Computed values

| formula | space group | theory | result |
|---|---|---|---|
| SrCu3 | R-3m | vdW-DF-cx | cell volume V (hexagonal axes, Z = 3) 234.1 Å³ |
| GdRh3 | R-3m | DFT-r2SCAN | unit cell volume (hexagonal axes) 621.7 Å³; number of formula units Z 9 |
| ScAlO3 | R3c | DFT-PBE | cell volume V (hexagonal axes, Z = 6) 301.5 Å³; volume per atom 10.05 Å³ |
| Sr2TaN3 | C2/c | r²SCAN+rVV10 | conventional cell volume 841.4 Å³; number of formula units Z 8 |
| ScTe | F-43m | DFT-PBEsol | cell volume V (8 atoms) 267.7 Å³ |
| GdCl2 | P6_3/mmc | r²SCAN+rVV10 | conventional cell volume (6 atoms) 156.1 Å³; volume per atom 26.01 Å³ |
| SrCa4O4(O2) | I4/mmm | DFT-r2SCAN | unit-cell volume (22 atoms) 307.6 Å³ |
| cubic antiperovskite Na3TeH | - | rVV10 | unit-cell volume (5 atoms) 106.6 Å³ |
| InGa4AlN6 | Cm | DFT-PBE | cell volume V 292.8 Å³; number of formula units Z 2 |
| Sc2OsPb | P4/mmm | r²SCAN+rVV10 | unit-cell volume (4 atoms) 81.76 Å³; volume per atom 20.44 Å³ |
| Zr3CNS | P-3m1 | DFT-r2SCAN | volume of the unit cell (12 atoms) 171.5 Å³ |
| ScHfN2 | P4/nmm | DFT-r2SCAN | volume of the conventional unit cell 183.5 Å³; number of atoms in the cell 16 |
| YCuOTe | Pmm2 | DFT-PBEsol | conventional cell volume (4 atoms) 81.38 Å³ |
| CaZnTe2 | P-31m | HSE12 | volume of the conventional unit cell 341.1 Å³; number of formula units Z 3 |
| TaMoCN | Pmm2 | DFT-PBE | unit cell volume (4 atoms) 42.87 Å³ |
| In2TaMoS4 | P-6m2 | rev-vdW-DF2 | volume of the unit cell 168.1 Å³; number of atoms in the cell 8; volume per atom 21.01 Å³ |
| Ca2Zr3O8 | C2/m | DFT (LDA) | unit cell volume 357.2 Å³; number of atoms in the cell 26; volume per atom 13.74 Å³ |
| Ba2TiSnO6 | P4/mmm | DFT-PBEsol | unit cell volume (10 atoms) 134.0 Å³; volume per atom 13.40 Å³ |
| Ru5Ir | Amm2 | PET-OMat-S (machine-learned potential) | cell volume (12 atoms) 166.6 Å³; volume per atom 13.88 Å³ |
| Cs3Mo2I9 | R3m | r²SCAN+rVV10 | unit cell volume (hexagonal axes, 42 atoms) 1729 Å³ |
| 6H hexagonal perovskite RbMgCl3 | - | r²SCAN+rVV10 | unit cell volume (Z = 6) 750.3 Å³ |
| HfZr2N3 | P2_1/m | DFT-PBEsol | unit cell volume 140.0 Å³; number of atoms in the cell 12 |
| NaSi2O4(OH) | Pc | DFT-r2SCAN | cell volume (Z = 2) 228.4 Å³ |
| MgZn4Se4Te | Imm2 | PET-MAD-S 1.6 (machine-learned potential) | cell volume V 490.8 Å³; number of formula units Z 2 |